Calculated properties

At the PBEsol+DMFT at 600 K, paramagnetic level, columbite-type V$_2$NiO$_6$ shows a highest DMFT-calculated instantaneous local moment along the quantization axis of 1.86 μ_B, a largest screened local moment along one axis from paramagnetic DMFT of 1.80 μ_B and a calculated energy gap of the paramagnetic state from dynamical mean-field theory of 2.4 eV.

According to PBEsol+DMFT at 600 K, paramagnetic, CoZnCa$_3$O$_6$ (Cmcm, no. 63) has a highest DMFT-calculated instantaneous local moment along the quantization axis of 3.00 μ_B, a largest screened local moment along one axis from paramagnetic DMFT of 2.80 μ_B and a calculated energy gap of the paramagnetic state from dynamical mean-field theory of 0.0 eV.